At the r²SCAN level, the (1 0 0) AgSi₂P₃ surface [Cmc2₁] (remark: may be polar) shows a surface formation energy of 0.74 J m-2. According to r²SCAN, RbNaTeF6 [P312] has an effective hole mass parallel to the ab plane of 12 mₑ and an effective hole mass along the crystallographic c axis of 38 mₑ. According to r²SCAN, ScFe₄Ga₈ [I4/mmm] has a logarithmic volume derivative of the magnetic moment of 1.44 and an inverse volume compressibility of 106 GPa. At the PET-OMAD-S (machine-learned potential) level, PdSnTe2 [R-3m] shows a Voigt–Reuss–Hill shear modulus of 26.90 GPa, an E_VRH of 71.21 GPa, a C11 of 104.6 GPa, a C12 of 40.02 GPa, a C13 of 58.45 GPa and a C33 of 82.65 GPa. According to HSE, CsFe(CO₃)₂ [R3̄] has a largest absolute integrated magnetization in any Fe atomic sphere of 4.11 μ_B. At the GW (G0W0@r²SCAN) level, Cd₃Zn₃Se₂Te₄ [Cm] (on the lattice of Cd3Zn3S2Te4) shows a calculated smallest direct gap of 1.496 eV. According to HSE, Be₄Al₂O₇ [R3m] has a calculated band gap of 7.40 eV. At the r²SCAN level, ruthenium tetraboride [Pmmn] shows a bulk modulus B of 280 GPa. At the HSE level, antisite tellurium on the cadmium sublattice in ordered Mg₀.₅Cd₀.₅Te [P4̄m2] (remark: further charges may be stable) shows a double donor level (2+/+) above Ev of 0.31 eV, a double donor level (2+/+) below Ec of 2.05 eV, a donor level (+/0) above Ev of 0.64 eV, a donor level (+/0) below Ec of 1.72 eV, a transition level (0/2-) above Ev of 1.71 eV and a transition level (0/2-) below Ec of 0.65 eV. At the GGA-PBEsol level, GaAl₃N₃P [Pm] shows a mean atomic volume of 12.7 Å³ per atom. According to r²SCAN+rVV10 with HSE06 band edges, the Nb(110)–single-layer BiOBr interface (remark: this method failed a lab check: a barrier's change between two contacts, against spectra) has a p-type Schottky barrier of 3.76 eV. According to HSE, ordered CuScS₁.₅Te₀.₅ [C2] has a conduction-band effective mass of 0.48 mₑ.